When monoclinic As₂Te₃ (100)/orthorhombic MgB₇ (001) is calculated with r²SCAN+rVV10 with HSE06 band edges, the hole barrier from As₂Te₃ into MgB₇ is 0.911 eV and the electron barrier from MgB₇ into As₂Te₃ is -0.577 eV.

When rhombohedral Al₂O₃ (011̄2)/α-AlAsO₄ (011̄2) is calculated with r²SCAN+rVV10 with HSE06 band edges, the hole barrier from Al₂O₃ into AlAsO₄ is 0.660 eV and the electron barrier from AlAsO₄ into Al₂O₃ is 2.63 eV.